Simulation summary

Within DFT-r2SCAN, BaMg5Ga3 (space group Cmcm) is found to have a magnetic moment per atom of 0.00 μB per atom.